Calculated properties

RbScSbH (space group P3m1, #156); r²SCAN; calculated VBM–CBM gap: 2.0 eV
Ca2Pd3AgSb4 (space group P-4m2, #115); r²SCAN; calculated VBM–CBM gap: 0.0 eV
AlSeF (space group C2/m, #12); SCAN+rVV10; V/N: 19 Å³/atom
tetragonal SrTiO3 (space group I4/mcm), Ti vacancy; HSE (remark: sensitive to the host's soft mode; the perfect host can distort, which the reference lacks; the host may rearrange around v_Ti(0); v_Ti can rearrange into a lower defect); (0/4-) transition level above the valence band: 1.24 eV; (0/4-) transition level below the conduction band: 2.15 eV
Ca2LaNbO6 (space group R3, #146), La-on-Nb antisite; r2SCAN with HSE06 band edges (remark: further charges may be stable); number of unpaired spins in charge state -1: 1; number of unpaired spins in charge state -2: 0.00
La2USe5 (space group Pnma, #62); r2SCAN+rVV10; E_hull: 0.0 meV/atom; cohesive energy: 5.59 eV per atom; mass density: 7.18 g cm⁻³; E_form (SOC): -2.097 eV per atom
CrIr3 (space group Pmmn, #59); r²SCAN; V/N: 14 Å³/atom
C13H15F3N2OS (space group P21, #4); r2SCAN+rVV10; magnitude of the S quadrupole coupling constant: 35.5 MHz; highest NQR transition frequency for S: 18.6 MHz
ReO3-type scandium trifluoride; LAK; elastic modulus C11: 273 GPa
Li2PbMnCl6 (space group R-3, #148); PET-OMat-S (machine-learned potential); formation energy per atom: -1.6 eV per atom
Ti3Ni2Pd2As4 (space group Pm, #6); r²SCAN; titanium 3d density of states at the Fermi energy per eV per titanium atom: 0.43; nickel 3d density of states at the Fermi energy per eV per nickel atom: 0.18; palladium 4d density of states at the Fermi energy per eV per palladium atom: 0.094; arsenic 4s density of states at the Fermi energy per eV per arsenic atom: 0.004; arsenic 4p density of states at the Fermi energy per eV per arsenic atom: 0.073
ordered Mg0.5Cd0.5Te0.5Se0.5 (space group R3m, #160), F substituting for Se, in the growth limit that most favours this defect; r2SCAN+rVV10 with HSE06 band edges; ΔE_f(q = +1) with the Fermi energy at the VBM: 0.88 eV; ΔE_f(q = 0) with the Fermi energy at the VBM: 2.17 eV; ΔE_f(q = -1) with the Fermi energy at the VBM: 3.00 eV
NaSiBO4 (space group P63, #173); r²SCAN (remark: signs depend on the cell's orientation); piezoelectric modulus e14: 0.08 C m⁻²; piezoelectric modulus e15: 0.08 C m⁻²; piezoelectric modulus e31: 0.05 C m⁻²; piezoelectric modulus e33: -0.50 C m⁻²
crystalline TcW gate electrode on a-HfO2, interfacial oxygen 4.5 nm⁻²; r2SCAN with HSE06 band edges (remark: a learned potential made the glass; doubtful); hole injection barrier: 3.622 eV
KAl2(PO4)2F·4H2O (space group Pba2); r2SCAN+rVV10; E_exf (unrelaxed layer): 247.3 meV/Å²; bulk interlayer spacing: 5.47 Å; shortest interlayer contact: 1.71 Å
(310) SrMn3O4 surface (space group Cc, #9); r2SCAN+U (remark: perhaps lowered by a distortion); surface energy σ: 0.8 J/m2
cubic Au(100) grown on cubic Ba2MgWO6(100), coincidence cell 2; r2SCAN+rVV10; minimum distance across the interface d_min: 2.26 Å; interface dipole Δ: 2.55 eV
Lu3Cu2FeO7 (space group P3m1); r2SCAN+U; calculated VBM–CBM gap: 1.5 eV
WO3(−101) with a Pd(111) overlayer; r2SCAN+rVV10; separation between the metal and substrate slabs: 1.80 Å
γ-palladium chloride (space group P21/c, #14), valence-band holes; r2SCAN + SOC (remark: The undoped crystal's own electrons and holes change the coefficient by 10 μV/K or more up to 10¹⁸ per cm³ at 600 K and up to 10¹⁹ at 900 K, and the second set's often at heavier doping and lower temperature too. Those values, of which some even have their sign reversed, hang on the gap, and on giving electrons and holes the same relaxation time. r2SCAN usually makes a gap too narrow. HSE06 gives these bands a gap of 2.08 eV); Seebeck coefficient S at T = 600 K and doping concentration 1e+18 cm⁻³: 664 uV/K; Seebeck coefficient S at T = 600 K and doping concentration 1e+19 cm⁻³: 494 uV/K; Seebeck coefficient S at T = 600 K and doping concentration 1e+20 cm⁻³: 304 uV/K; Seebeck coefficient S at T = 600 K and doping concentration 1e+21 cm⁻³: 154 uV/K
AgCrTiS4 (space group I212121, #24), at T = 300 K; r²SCAN; 50% thermal conductivity accumulation frequency: 42 cm-1; 90% thermal conductivity accumulation frequency: 144 cm-1
SrV2F12 (space group P-4m2, #115); r2SCAN+rVV10; c-axis hole mass m_h,c: 15 m₀
Ti4TaRh3 (space group P4/mmm); r²SCAN; mean net atomic charge of Ti from Bader analysis: 1.31 e; mean net atomic charge of Ta from Bader analysis: -0.79 e; mean net atomic charge of Rh from Bader analysis: -1.48 e
Tl2Bi2SnO6 (space group P-3); r2SCAN+rVV10; conduction-band effective mass parallel to the ab plane: 0.45 m₀; m_e* along c: 0.68 m₀
ordered CdGeAs1.5P0.5 (space group C2, #5); r2SCAN+rVV10; Cd-projected ⟨ω_ph⟩: 101 cm-1; Ge-projected ⟨ω_ph⟩: 189 cm-1; As-projected ⟨ω_ph⟩: 176 cm-1; P-projected ⟨ω_ph⟩: 292 cm-1
AgMg2GaTe4 (space group Pmn21, #31); r2SCAN+rVV10; V/N: 32 Å³/atom
AcPdI (space group R-3m, #166); r2SCAN+rVV10; in-plane (ab) hole effective mass: 0.53 m₀; c-axis hole mass m_h,c: 2.5 m₀
cubic TlCl(100) covered by cubic KF(100); r2SCAN+rVV10 with HSE06 band edges; VBM of the film relative to the substrate: -2.91 eV; CBM of the film relative to the substrate: 3.22 eV
Cs3AgAl4O8 (space group P-1); G₀W₀@r2SCAN (with r2SCAN's spin-orbit coupling added); smallest direct bandgap in single-shot GW (G₀W₀) with spin–orbit effects: 5.71 eV; calculated minimum direct gap minus fundamental gap from G0W0 with spin-orbit coupling: 0.12 eV
EuGdCuO4 (space group I4mm, #107); r2SCAN shifted to the HSE06 gap; refractive index for 589 nm light polarised normal to the c axis: 2.56; refractive index n_c at 589 nm: 2.07
ScHf2Co (space group Pnma, #62); r²SCAN; net magnetic moment μ: 0.0 μ_B/atom
rubidium disulfide (Rb2S2) (space group P-62m, #189), valence-band holes; HSE06 + SOC; Seebeck coefficient S at T = 900 K and doping concentration 1e+18 cm⁻³: 851 uV/K; Seebeck coefficient S at T = 900 K and doping concentration 1e+19 cm⁻³: 653 uV/K; Seebeck coefficient S at T = 900 K and doping concentration 1e+20 cm⁻³: 455 uV/K; Seebeck coefficient S at T = 900 K and doping concentration 1e+21 cm⁻³: 257 uV/K